DFT results

formula, space group, case, functional, result
Bi2OSe2, P4/nmm, -, r2SCAN+rVV10, volume per atom 23.9 Å3/atom
WIr3/ZnSe(001) metal-semiconductor junction, -, -, r²SCAN, interfacial energy 1.83 J m-2
Y3Pt4Ga2, C2/m, -, r²SCAN, average QTAIM atomic volume of Y 15.5 Å³; average QTAIM atomic volume of Pt 26.1 Å³; average QTAIM atomic volume of Ga 16.1 Å³
Ga2S3, Imm2, "S-site O (O_S), Wyckoff position 2a (0, 0, 0.24)", HSE, (+1/0) level relative to the valence band maximum 0.14 eV; donor ionization energy (+1/0) 2.44 eV